Crystal & Space group & System & Functional & Remark & Surface formation energy [J m-2] \\
\hline
Co$_2$ZrAl & Fm$\bar{3}$m, #225 & (100) surface plane, top layer a half layer of Co, then ZrAl & r2SCAN meta-GGA & - & 2.56 \\
neptunium tribromide & P6$_3$/m, #176 & (0001) surface plane, 6.5 Å film & PET-OMat-S (machine-learned potential) & - & 0.27 \\
ZnB2O4 & C2/c & (110) surface, ending in O over B & r2SCAN meta-GGA & - & 0.56 \\
Ti$_3$Cu$_2$O & P4$_1$32, #213 & (110) surface plane & r2SCAN meta-GGA & - & 2.01 \\
KSbS$_2$ & C2/c, #15 & (001) surface plane, top layer S, then KSb & r2SCAN+rVV10 & - & 0.26 \\
La$_3$ScO$_6$ & Amm2, #38 & (010) surface plane, 18.7 Å film & HSE06 hybrid DFT & - & 1.44 \\
Mg$_3$MnTe$_4$ & I$\bar{4}$2m, #121 & (102) surface plane & r2SCAN meta-GGA & - & 0.39 \\
scheelite-type lutetium orthovanadate & I4$_1$/a, #88 & (123) surface plane & r2SCAN meta-GGA & - & 1.10 \\
ScZn$_{11}$Al & Imm2, #44 & (100) surface plane & r2SCAN meta-GGA & - & 1.04 \\
Mo3Co4ZnGe4 & I-42m & (110) surface, no spin & r2SCAN+rVV10 & may be polar & 2.68 \\
ZrMoN$_2$ & Pnma, #62 & (103) surface plane & r2SCAN meta-GGA & - & 1.98 \\
TaNbW & Fmm2, #42 & (111) surface plane & r2SCAN meta-GGA & - & 3.02 \\
Pr$_2$Ta$_2$O$_7$Cl$_2$ & C2/m, #12 & (010) surface plane, top layer Pr$_2$Ta$_2$O$_7$Cl$_2$, then Pr$_2$Ta$_2$O$_7$Cl$_2$ & r2SCAN meta-GGA & - & 1.06 \\
MgCdS$_2$ & Pna2$_1$, #33 & (010) surface plane, 8.1 Å film & r2SCAN meta-GGA & - & 0.53 \\
KPtO$_6$I & P312, #149 & (11$\bar{2}$0) surface plane, 5.2 Å film & MACE-MPA-0 (machine-learned potential) & - & 0.76 \\
PbYO & P4/nmm, #129 & (102) surface plane & r2SCAN meta-GGA & - & 0.73 \\
Sr3Bi2O & Pbam & (010) surface & r2SCAN+rVV10 & - & 0.61 \\
Gd$_3$AlO$_6$ & Cmc2$_1$, #36 & (110) surface plane, top layer O, then Gd, O and Al & r2SCAN meta-GGA & - & 1.07 \\
Zn$_2$SiTe$_4$ & I$\bar{4}$, #82 & (103) surface plane & r2SCAN+rVV10 & may be polar & 0.54 \\
silver tantalate & R$\bar{3}$c, #167 & (02$\bar{2}$1) surface plane & r2SCAN meta-GGA & - & 1.00 \\
WFeB & Pnma, #62 & (101) surface plane & r2SCAN meta-GGA & - & 3.24 \\
Cs$_5$HF$_4$ & I4/m, #87 & (110) surface plane, 13.4 Å film & r2SCAN meta-GGA & - & 0.23 \\
Ca2Eu2In2N & I41/amd & (103) surface & r2SCAN meta-GGA & - & 0.79 \\
TaWSi$_4$ & P4/mmm, #123 & (101) surface plane, 12.0 Å film & PET-OMat-S (machine-learned potential) & - & 2.01 \\
PbCdSnS$_3$ & P3m1, #156 & (11$\bar{2}$0) surface plane, 8.1 Å film & r2SCAN+rVV10 & - & 0.39 \\
Na$_2$PtS$_2$ & Immm, #71 & (010) surface plane, 16.5 Å film & r2SCAN+D3(BJ)-ATM & - & 0.67 \\
Pb$_2$Bi$_2$Ti$_4$O$_{13}$ & Imm2, #44 & (112) surface plane & r2SCAN meta-GGA & - & 0.60 \\
Au$_2$I$_3$Br & P$\bar{1}$, #2 & (100) surface plane & r2SCAN+rVV10 & - & 0.16 \\
RuRh2Ga3 & P4/mmm & (101) surface, 8.5 Å film & rev-vdW-DF2 & doubtful: it includes the strain energy of another functional's geometry & 2.23 \\
Mg$_2$CdSe$_3$ & Cmc2$_1$, #36 & (100) surface plane & r2SCAN+rVV10 & - & 0.53 \\
Fe3Co2 & I4/mmm & (001) surface, 7.0 Å film & DFT (PBEsol) & - & 3.03 \\
LiPbP$_3$O$_9$ & P$\bar{1}$, #2 & (011) surface plane & r2SCAN+rVV10 & - & 0.47 \\